CeH3O3 (P6_3/m) by PET-OMat-S (machine-learned potential) -> cell volume 142.5 Å³, number of formula units Z 2
Bi12In20PoSe47 (P1) by HSEsol -> cell volume 2294 Å³, number of atoms in the cell 80